First-principles data

| formula | space group | system | method | result | measured |
|---|---|---|---|---|---|
| Pt3ScLa2Ge4 | #115 | - | r2SCAN | real dielectric function ε_1(633 nm) 0.28; ε″(633 nm) 16 | - |
| Ni5ZrSc4 | #123 | (101)-oriented surface, 12.2 Å thick film | r2SCAN | density of electronic states g(E) within roughly 0.2 eV on either side of the Fermi level 0.739 states/eV per atom | - |
| Li2CuP | P63/mmc | - | r2SCAN | stiffness coefficient c11 180 GPa; stiffness coefficient c12 47.8 GPa; stiffness coefficient c13 15.6 GPa; stiffness coefficient c33 98.1 GPa; stiffness coefficient c44 34.8 GPa | - |
| PbNiRhCd | #216 | - | MACE-MPA-0 (machine-learned potential) | enthalpy of formation 0.07 eV atom⁻¹ | - |
| MoWO6 | #38 | holes | HSE06 + SOC | thermopower at 300 K for a doping level of 1e+18 cm⁻³ 723 μV/K; thermopower at 300 K for a doping level of 1e+19 cm⁻³ 524 μV/K; thermopower at 300 K for a doping level of 1e+20 cm⁻³ 326 μV/K; thermopower at 300 K for a doping level of 1e+21 cm⁻³ 131 μV/K | - |
| yellow indium(I) chloride | - | - | HSEsol | unit-cell parameter a 12.153 Å | a = 12.37 Å (cubic) |
| NbAlSrBaO6 | #216 | (100)-oriented surface | r2SCAN | specific surface energy 1.28 J m-2 | - |
| Ta4Ni5O15 | #147 | - | HSE06 | V/N 10.6 Å³ per atom | - |